Within HSE12s+SOC, Nb₃Se (Pm3̄n, #223) is found to have a unit cell volume (Z = 2) of 132.7 Å³. ZnTe (P6₄22, #181) was studied in bond-order (force field) (remark: doubtful: it relaxed to a cell whose proportions differ from the given one's by over 8%), where its unit cell volume (Z = 3) equals 147.8 Å³ and its volume per atom equals 24.64 Å³.